Computed values

formula & space group & theory & result \\
\hline
CdSnTeO$_6$ & P312 & HSE06 & volume of the conventional unit cell (Z = 1) 116.6 Å³ \\
Fe5Co2PtNi2 & P4mm & r²SCAN & unit cell volume 119.6 Å³; number of atoms in the cell 10 \\
MnCo$_4$Ga$_3$ & Pmmm & PBEsol & unit cell volume (8 atoms) 92.24 Å³ \\
Tc$_3$RuO & P-3m1 & r²SCAN & unit cell volume (10 atoms) 132.5 Å³; volume per atom 13.25 Å³ \\
Nb$_3$CuFe$_2$ & P4/mmm & r²SCAN & unit cell volume 88.46 Å³; number of formula units Z 1 \\
AgCrTiS$_4$ & P2 & r²SCAN & volume of the unit cell (Z = 2) 268.1 Å³ \\
GeSnO$_4$ & Cmmm & rigid-ion Morse (force field) & unit cell volume 127.6 Å³; number of formula units Z 2 \\
TiBiO3 & Pm-3m & r²SCAN & volume of the unit cell (Z = 1) 61.29 Å³ \\
Ag$_2$SbTe$_3$ & P-3m1 & r2SCAN+rVV10 & unit-cell volume (Z = 1) 159.1 Å³ \\
LiCuSbO$_4$ & P2/c & r2SCAN+D4 & unit cell volume 156.4 Å³; number of atoms in the cell 14 \\
NbB & Pnma & rev-vdW-DF2 & cell volume 91.28 Å³; number of atoms in the cell 8 \\
MgZnO2 & Cm & PBEsol+D3(BJ) & unit-cell volume 187.4 Å³; number of formula units Z 4; volume per atom 11.71 Å³ \\
SrGa$_2$O$_4$ & P2$_1$ & PBEsol & unit cell volume 401.6 Å³; number of formula units Z 4 \\
Hf3WO8 & P-4m2 & PET-OMAD-S (machine-learned potential) & volume of the conventional unit cell (12 atoms) 126.3 Å³; volume per atom 10.53 Å³ \\
In$_3$Zr$_3$TiSe$_8$ & R-3m & r2SCAN+rVV10 & cell volume (hexagonal axes, 45 atoms) 1140 Å³ \\
Rb$_2$TlAuS$_2$ & C2 & r2SCAN+rVV10 & conventional cell volume (24 atoms) 788.2 Å³ \\
Ga2PSb & Ima2 & r²SCAN & volume of the unit cell 779.5 Å³; number of formula units Z 8 \\
ScTiS & P4/nmm & HSE06 & volume of the conventional unit cell (Z = 2) 107.9 Å³ \\
TaNb$_2$BiO$_{10}$ & P-4 & PET-OMat-S+D3(BJ) (machine-learned potential) & unit cell volume (14 atoms) 198.8 Å³; volume per atom 14.20 Å³ \\
Li$_2$In$_3$ & P4/mmm & r²SCAN & unit cell volume (20 atoms) 421.0 Å³ \\
Be2MnN2 & I4/mmm & r2SCAN+rVV10 & cell volume V 101.3 Å³; number of atoms in the cell 10 \\
Mg$_2$CuAlTe$_4$ & I-42m & vdW-DF3-opt2 & unit cell volume (Z = 2) 488.1 Å³; volume per atom 30.51 Å³ \\
PtPS & Pbcn & r²SCAN & volume of the conventional unit cell (Z = 8) 464.2 Å³ \\
InGa$_3$VSb$_5$ & R3m & r²SCAN & unit cell volume (hexagonal axes) 910.8 Å³; number of formula units Z 3 \\